Computed values

Crystal  Space group  Case  Method  Remark  Result
BeGeAs2  I-42d  holes  r2SCAN with spin–orbit coupling  The undoped crystal's own electrons and holes change the coefficient by 10 μV/K or more up to 10¹⁸ per cm³ at 900 K, and the second set's often at heavier doping and lower temperature too. Those values hang on the gap, and on giving electrons and holes the same relaxation time. r2SCAN usually makes a gap too narrow. HSE06 gives these bands a gap of 1.19 eV  peak relaxation-time-normalized power factor at room temperature 7.8 ×10¹⁰ W/(m K² s); peak relaxation-time-normalized power factor at 600 K 28 ×10¹⁰ W/(m K² s); peak relaxation-time-normalized power factor at 900 K 57 ×10¹⁰ W/(m K² s)
C4H10N2  No. 14  -  r2SCAN+rVV10  -  electron effective mass 2.80 m_e
As1 P1 Zn3  No. 11  -  r2SCAN shifted to the HSE06 gap  -  refractive index at 16° from [001] at a wavelength of 589 nm 3.73; refractive index for 589 nm light polarised at an angle of 18° to the a-axis 4.11; b-axis refractive index at 589 nm 4.54
Ge2IBr3  C2/m  -  r2SCAN+rVV10 shifted to the HSE06 gap  -  refractive index for 589 nm light polarised at an angle of 22° to the a-axis 2.53; refractive index at 19° from [001] at a wavelength of 589 nm 2.68; b-axis refractive index at 589 nm 2.73